Computed values

1. zinc-blende BP: DFT (r2SCAN) cell volume 93.28 Å³, number of formula units Z 4, volume per atom 11.66 Å³
2. Ti₂Hf₂N₃Cl₂ (space group P3̄m1): DFT (LDA) unit cell volume 116.9 Å³, number of atoms in the cell 9
3. PtAg₃ (space group Pm3̄m): DFT (r2SCAN) volume of the unit cell 66.69 Å³, number of atoms in the cell 4, volume per atom 16.67 Å³
4. Hg₄Cd₄TeS₃Se₄ (space group R3m): PET-OMAD-S (machine-learned potential) volume of the unit cell (hexagonal axes) 1336 Å³, number of formula units Z 3
5. FeB-type NiY (space group Pnma): DFT-PBE unit cell volume 162.4 Å³, number of formula units Z 4
6. Nb₅Sr₂O₉ (space group P4/mmm): DFT-PBEsol volume of the conventional unit cell 204.2 Å³, number of formula units Z 1, volume per atom 12.76 Å³
7. Mo₂NbZrGe₂ (space group Pmn2₁): DFT-PBEsol volume of the unit cell 197.3 Å³, number of atoms in the cell 12
8. BaSiSe3 (space group Pnma): DFT (r2SCAN) volume of the unit cell (Z = 4) 563.4 Å³
9. MnNi2Zn4 (space group R-3m): DFT-PBEsol cell volume V (hexagonal axes, Z = 3) 264.8 Å³
10. PbCsBr₃ (space group P4/mbm): r2SCAN+rVV10 volume of the unit cell 395.0 Å³, number of atoms in the cell 10
11. LaCuMnSe3 (space group P21/m): DFT (r2SCAN) unit cell volume 273.1 Å³, number of atoms in the cell 12
12. TiNaCsO₃ (space group Cmcm): DFT (r2SCAN) unit cell volume 379.0 Å³, number of formula units Z 4